Computed values

YZrInGa in F-43m was studied in SOGGA, where its volume of the unit cell (Z = 4) equals 345.7 Å³.
Within Stillinger-Weber (force field), CdZnSe2 in P3m1 is found to have a volume of the conventional unit cell of 100.3 Å³ and a number of atoms in the cell of 4.
Within r2SCAN, CsIr4Si4 in Cmmm is found to have a unit cell volume (18 atoms) of 491.6 Å³.
hafnium nitride bromide (HfNBr) in Pmmn was studied in PET-OMAD-S+D3(BJ) (machine-learned potential), where its conventional cell volume (Z = 2) equals 118.4 Å³ and its volume per atom equals 19.74 Å³.
Nb3SCl7 in P3m1 was studied in r2SCAN+rVV10, where its unit cell volume (11 atoms) equals 243.0 Å³.
trizirconium tetranitride (Zr3N4) in C2/m was studied in PBEsol, where its unit cell volume (Z = 2) equals 186.6 Å³.
Within r2SCAN, Fe3CoN4 in P-43m is found to have a unit-cell volume (Z = 1) of 74.56 Å³.
Y5Al in Cmmm was studied in r2SCAN, where its unit-cell volume equals 354.2 Å³ and its number of atoms in the cell equals 12.
rock-salt yttrium monoselenide in Fm-3m was studied in PBE, where its volume of the unit cell equals 192.0 Å³, its number of atoms in the cell equals 8 and its volume per atom equals 24.00 Å³.
Within PET-OMAD-S (machine-learned potential), GaSc3N3As in P3m1 (remark: doubtful: it relaxed to a cell whose proportions differ from the given one's by over 8%) is found to have a volume of the unit cell of 124.5 Å³ and a number of formula units Z of 1.
NaBeAs2 in P4/nmm was studied in r2SCAN+rVV10, where its volume of the unit cell (Z = 2) equals 150.6 Å³.
L12 tantalum trialuminide was studied in SCAN+rVV10, where its cell volume V equals 61.89 Å³, its number of formula units Z equals 1 and its volume per atom equals 15.47 Å³.
Within HSE06, In5AlP6 in P3m1 is found to have a unit cell volume (Z = 1) of 297.4 Å³.
Within r2SCAN, LaMgRhGe2 in I-4m2 is found to have a unit cell volume (10 atoms) of 198.0 Å³.
CaSn2Sb2 in P2_1/m was studied in PBEsol, where its cell volume equals 269.2 Å³ and its number of formula units Z equals 2.
Within r2SCAN+rVV10, SnGeCl2F2 in P2_1 is found to have a conventional cell volume of 257.9 Å³ and a number of formula units Z of 2.
Within r2SCAN, Ca2SnO4 in Pbam is found to have a unit-cell volume (Z = 2) of 182.1 Å³.
Within r2SCAN, LaRhTe in P3m1 is found to have a unit cell volume of 451.8 Å³ and a number of atoms in the cell of 18.
InGa3O6 in Cm was studied in PBE, where its volume of the unit cell equals 238.4 Å³, its number of atoms in the cell equals 20 and its volume per atom equals 11.92 Å³.
SiB6 in Pm-3m was studied in vdW-DF2, where its unit-cell volume equals 72.80 Å³ and its number of formula units Z equals 1.
Within PBEsol, Sr3Ga2SnGe in Imm2 is found to have a unit-cell volume of 397.4 Å³, a number of atoms in the cell of 14 and a volume per atom of 28.39 Å³.
Within PBEsol, ordered CdS0.5Se0.5 in P3m1 is found to have a unit cell volume of 105.5 Å³ and a number of atoms in the cell of 4.
Cs2AuAs in Cmcm was studied in r2SCAN, where its cell volume equals 591.8 Å³ and its number of atoms in the cell equals 16.
Within PBE+D3, osmium (Os) in P6_3/mmc is found to have a cell volume V of 28.02 Å³ and a number of atoms in the cell of 2.
V6B3C in Amm2 was studied in HSE12, where its volume of the unit cell equals 186.8 Å³ and its number of atoms in the cell equals 20.
ThScNi in Ima2 was studied in r2SCAN, where its conventional cell volume equals 257.6 Å³ and its number of atoms in the cell equals 12.
TiWC2 in R-3m was studied in r2SCAN, where its volume of the conventional unit cell (hexagonal axes) equals 122.3 Å³ and its number of atoms in the cell equals 12.
Within LDA, AuCu3As2 in P-4m2 is found to have a volume of the conventional unit cell of 88.33 Å³ and a number of atoms in the cell of 6.
Ga2MoWO8F2 in P-4m2 was studied in PET-OMat-S (machine-learned potential), where its cell volume equals 192.6 Å³, its number of formula units Z equals 1 and its volume per atom equals 13.76 Å³.
FrAmO2 in P63/mmc was studied in r2SCAN, where its unit-cell volume equals 164.3 Å³, its number of formula units Z equals 2 and its volume per atom equals 20.54 Å³.
LuGaWO6 in P312 was studied in r2SCAN+rVV10, where its unit cell volume equals 105.3 Å³ and its number of atoms in the cell equals 9.
Pt6Ag5 in C2/m was studied in r2SCAN, where its unit cell volume equals 352.9 Å³ and its number of atoms in the cell equals 22.